Simulation summary

We ran HSE06 on diffusion of Al-site Zr via Al vacancies in wurtzite AlN (2- charge state) and found that its migration barrier (in all three dimensions) is 2.99 eV and its top of the highest hop in which the guest moves is 0.93 eV.